r²SCAN gives Sc2GaAlO6 (R3) a unit cell volume (hexagonal axes) of 310.6 Å³ and a number of formula units Z of 3. r²SCAN gives lithium oxide (P42/mnm) a unit cell volume of 55.98 Å³ and a number of atoms in the cell of 6. r²SCAN gives Mo3Ge2Si4 (Fmmm) a unit cell volume of 501.1 Å³, a number of atoms in the cell of 36 and a volume per atom of 13.92 Å³. optB86b-vdW gives CTi2 (P-3m1) a unit cell volume (3 atoms) of 39.27 Å³ and a volume per atom of 13.09 Å³. PET-OMat-S (machine-learned potential) predicts that Pb3P4 (P-43m) has a unit cell volume (Z = 1) of 197.6 Å³. PBEsol gives PtTeSe (P3m1) (remark: doubtful: it relaxed to a cell whose proportions differ from the given one's by over 8%) a unit cell volume of 65.51 Å³ and a number of atoms in the cell of 3. r2SCANh predicts that Ti15TaS32 (R-3m) has a unit cell volume (hexagonal axes, Z = 3) of 2832 Å³. PET-OMat-S (machine-learned potential) predicts that Pb6S3Se2Te (P2/m) has a unit cell volume (12 atoms) of 354.3 Å³. r²SCAN gives Mn2InN (P63/mmc) a unit cell volume (Z = 2) of 115.4 Å³. r2SCAN+SOC predicts that LaRhP (I41md) has a unit cell volume of 246.6 Å³ and a number of atoms in the cell of 12. PBE+U gives Cd4Ni2O7 (Cmce) a unit cell volume (Z = 4) of 646.4 Å³. r²SCAN gives Hf4CuC2S (P-6m2) a unit cell volume (Z = 1) of 121.2 Å³ and a volume per atom of 15.15 Å³. r²SCAN gives MoW8Ir3Pt3Al9 (P1) a unit cell volume of 362.9 Å³ and a number of formula units Z of 1. PW91 predicts that lanthanum lutetium oxide (P3m1) has a unit cell volume of 74.35 Å³, a number of formula units Z of 1 and a volume per atom of 14.87 Å³. r2SCAN+rVV10 predicts that WCoSi (Cmcm) has a unit cell volume of 285.6 Å³ and a number of formula units Z of 8. LDA predicts that IrPt (I41/amd) has a unit cell volume (Z = 4) of 115.1 Å³.